First-principles data

Q: What does r2SCAN+rVV10 give for Tl<sub>2</sub>AgCuS<sub>2</sub> (Ibam)?
A: The hole mass along the a-axis is 0.35 mₑ, the hole effective mass along c is 1.3 mₑ and the hole mass along the b-axis is 3.8 mₑ.

Task: estimate the DFT (r2SCAN) result for AgMn(SeO<sub>4</sub>)<sub>2</sub> (C2/m).
Answer: hole effective mass at 2° from [10−1] 0.99 mₑ, hole mass along the b-axis 7.8 mₑ and hole effective mass at 4° from [101] 43 mₑ